Computed values

Ca3Ge2As4 (P2_1/c), missing germanium atom, Wyckoff 4e, x = 0.21, y = 0.63, z = 0.03 by r²SCAN with HSE06 band edges (remark: further charges may be stable) => zero-phonon line (ZPL) for electron capture at q = -2 0.74 eV, relaxation energy for electron capture in charge state -2 0.22 eV, mean phonon energy Eph for capture of an electron by the -2 charge state 22 meV, lower bound on the Huang–Rhys factor S for electron capture in charge state -2 9.7, classical barrier for nonradiative electron capture in the -2 charge state 0.32 eV, photoluminescence peak energy for radiative recombination of a conduction-band electron with the defect in charge state -2 0.52 eV
YBO2Se (Cmc2_1), missing yttrium atom by r²SCAN with HSE06 band edges => zero-phonon line (ZPL) for electron capture at q = -2 1.40 eV, relaxation energy for electron capture in charge state -2 0.66 eV, mean phonon energy Eph for capture of an electron by the -2 charge state 35 meV, lower bound on the Huang–Rhys factor S for electron capture in charge state -2 19.1, classical barrier for nonradiative electron capture in the -2 charge state 0.21 eV, photoluminescence peak energy for radiative recombination of a conduction-band electron with the defect in charge state -2 0.74 eV
BaSi7N10 (Pc), missing silicon atom, crystallographic site 2a located at 0.42, 0.03, 0.34 by r²SCAN with HSE06 band edges (remark: further charges may be stable) => zero-phonon line (ZPL) for electron capture at q = +1 3.22 eV, relaxation energy for electron capture in charge state +1 1.59 eV, photoluminescence peak energy for radiative recombination of a conduction-band electron with the defect in charge state +1 1.63 eV, luminescence band width at room temperature for capture of an electron by the defect with charge +1 0.79 eV
Mg2(SeO3)F2 (Pnma), chlorine substitutional on oxygen, Wyck. 4c, x/a = 0.16, y/b = 0.25, z/c = 0.1 by r²SCAN with HSE06 band edges => zero-phonon line (ZPL) for electron capture at q = +1 3.74 eV, relaxation energy for electron capture in charge state +1 1.94 eV, mean phonon energy Eph for capture of an electron by the +1 charge state 53 meV, lower bound on the Huang–Rhys factor S for electron capture in charge state +1 36.9, classical barrier for nonradiative electron capture in the +1 charge state 0.42 eV, photoluminescence peak energy for radiative recombination of a conduction-band electron with the defect in charge state +1 1.80 eV
Zn2SnO4 (P4_122), zinc on the tin site by HSE06 hybrid DFT => zero-phonon line (ZPL) for electron capture at q = -1 1.83 eV, relaxation energy for electron capture in charge state -1 0.71 eV, mean phonon energy Eph for capture of an electron by the -1 charge state 55 meV, lower bound on the Huang–Rhys factor S for electron capture in charge state -1 13.0, classical barrier for nonradiative electron capture in the -1 charge state 0.44 eV, photoluminescence peak energy for radiative recombination of a conduction-band electron with the defect in charge state -1 1.12 eV
Cd3BeTe4 (I-42m), missing tellurium atom by r²SCAN+rVV10 with HSE06 band edges => ZPL (h⁺ capture at q = +1) 1.07 eV, mean phonon energy of the q → q + 1 hole-capture transition with q = +1 9 meV, ΔEb (classical, nonradiative hole capture, q = +1) 0.00 eV
Al4Sb3As (P-43m), missing antimony atom by r²SCAN+rVV10 with HSE06 band edges (remark: further charges may be stable) => zero-phonon line (ZPL) for electron capture at q = +1 0.81 eV, relaxation energy for electron capture in charge state +1 0.41 eV, mean phonon energy Eph for capture of an electron by the +1 charge state 16 meV, lower bound on the Huang–Rhys factor S for electron capture in charge state +1 25.9, classical barrier for nonradiative electron capture in the +1 charge state 0.09 eV, photoluminescence peak energy for radiative recombination of a conduction-band electron with the defect in charge state +1 0.39 eV
Sb2S6O21 (P-1), nitrogen substitutional on oxygen, Wyck. 2i, x/a = 0.38, y/b = 0.09, z/c = 0.09 by r²SCAN+rVV10 with HSE06 band edges => zero-phonon line (ZPL) for electron capture at q = 0 4.57 eV, relaxation energy for electron capture in charge state 0 1.88 eV, mean phonon energy Eph for capture of an electron by the 0 charge state 81 meV, classical barrier for nonradiative electron capture in the 0 charge state 0.97 eV, photoluminescence peak energy for radiative recombination of a conduction-band electron with the defect in charge state 0 2.69 eV, luminescence band width at room temperature for capture of an electron by the defect with charge 0 0.96 eV
LuBiO3 (C2/c), O vacancy, site 8f at 0.15 0.04 0.83 by r²SCAN with HSE06 band edges (remark: further charges may be stable) => ZPL (h⁺ capture at q = 0) 2.78 eV, reorganisation energy λ for hole capture by a centre of charge 0 0.98 eV, mean phonon energy of the q → q + 1 hole-capture transition with q = 0 35 meV, lower limit on the Huang–Rhys factor for hole capture by a center of charge 0 28.0, ΔEb (classical, nonradiative hole capture, q = 0) 0.82 eV, peak emission energy Eem for hole capture at charge 0 (if radiative) 1.80 eV
orthorhombic LaYO3 (Pnma), O vacancy, site 8d at 0.19 0.57 0.69 by HSE06 hybrid DFT (remark: further charges may be stable) => ZPL (h⁺ capture at q = +1) 3.31 eV, reorganisation energy λ for hole capture by a centre of charge +1 0.96 eV, mean phonon energy of the q → q + 1 hole-capture transition with q = +1 47 meV, lower limit on the Huang–Rhys factor for hole capture by a center of charge +1 20.4, ΔEb (classical, nonradiative hole capture, q = +1) 1.44 eV, peak emission energy Eem for hole capture at charge +1 (if radiative) 2.35 eV
Hf2RuPdBi2 (I-42d), missing hafnium atom by r²SCAN with HSE06 band edges (remark: further charges may be stable) => zero-phonon line (ZPL) for electron capture at q = -1 0.33 eV, relaxation energy for electron capture in charge state -1 0.07 eV, photoluminescence peak energy for radiative recombination of a conduction-band electron with the defect in charge state -1 0.26 eV, luminescence band width at room temperature for capture of an electron by the defect with charge -1 0.14 eV
Zn4P6ON12 (I-43m), aluminum substitutional on zinc by r²SCAN with HSE06 band edges => ZPL (h⁺ capture at q = 0) 3.70 eV, reorganisation energy λ for hole capture by a centre of charge 0 0.71 eV, mean phonon energy of the q → q + 1 hole-capture transition with q = 0 61 meV, peak emission energy Eem for hole capture at charge 0 (if radiative) 2.99 eV